Computed values

Cs2Zn3N2Te (P6/mmm)
functional: DFT-PBE
volume of the conventional unit cell (Z = 1): 250.7 Å³

Ti4ZnInN2 (P-6m2, no. 187)
functional: optB88-vdW
volume of the conventional unit cell (Z = 1): 111.0 Å³
volume per atom: 13.87 Å³